Calculated properties

Q: What does r²SCAN give for a statistically disordered mixed crystal of RhMn₀.₂₅Al₀.₇₅ (space group #221)?
A: The E_mix is -37.5 meV/atom, the ΔH_mix/[x(1 − x)] is -0.400 eV per shared site, the mass per unit volume is 8.48 g/cc and the (V − V_Vegard)/V_Vegard is 0.1 %.

Task: estimate the WC result for Na₄ZnAs₂ (sodium zinc arsenide) (space group #166).
Answer: frequency of the lowest Γ-point optical mode (negative values denote imaginary frequencies) 26.12 1/cm

Q: What does HSE give for trigonal barium disilicide (+1.5% (101̄0) biaxial strain, out-of-plane dimension fixed)?
A: The density of states within about 0.2 eV of the Fermi energy is 0.187 states/eV per atom, the average Fermi velocity is 6.052 10⁵ m/s, the strain-induced change in total energy is 4.460 meV/atom and the mean in-plane stress (negative in compression) is 1.867 GPa.

Task: estimate the r2SCAN+D3(BJ) result for a neutral Br self-interstitial in KNaTeBr₆ (space group #149) (27-atom simulation cell).
Answer: total magnetization of the cell 1 μ_B and max. atomic spin moment ms 0.491 μ_B

Task: estimate the AM05 result for Tl2HgTe2 (space group P21/m) (remark: doubtful: it includes the strain energy of another functional's geometry).
Answer: E_form -0.10 eV atom⁻¹

Q: What does r²SCAN give for chinleite-(Nd) (NaNd(SO₄)₂·H₂O)?
A: The conduction-band effective mass is 0.59 m_e.

Q: What does a dielectric-dependent hybrid+SOC give for a β-Ga₁.₅Al₀.₅O₃/β-Al₀.₂₅In₀.₂₅Ga₁.₅O₃ heterostructure, pseudomorphic on β-Ga₂O₃(001) (remark: this method failed a lab check: barrier for holes)?
A: The Ev(β-Ga1.5Al0.5O3) - Ev(β-Al0.25In0.25Ga1.5O3) is -0.008 eV.

Task: estimate the HSE result for C₁₃H₁₂ClCuN₉S (space group #36).
Answer: calculated energy gap 3.09 eV